Calculated properties

HfPd12Al3 (space group P4/mmm) | r2SCAN | worst-axis ρ<sub>0λ</sub>: 25.1 ×10⁻¹⁶ Ω m²
Pd<sub>3</sub>YSb<sub>2</sub> (space group C2/m, monoclinic) | r2SCAN | worst-axis ρ<sub>0λ</sub>: 55.8 ×10⁻¹⁶ Ω m²
Zn<sub>2</sub>La<sub>3</sub>Ge (space group P-3m1, trigonal) | r2SCAN | worst-axis ρ<sub>0λ</sub>: 22.1 ×10⁻¹⁶ Ω m²
Ir<sub>3</sub>NbY<sub>2</sub> (space group P6<sub>3</sub>/mmc, hexagonal) | r2SCAN | worst-axis ρ<sub>0λ</sub>: 16.3 ×10⁻¹⁶ Ω m²
GaZn<sub>11</sub>Sc (space group C2/m, monoclinic) | r2SCAN | worst-axis ρ<sub>0λ</sub>: 17.7 ×10⁻¹⁶ Ω m²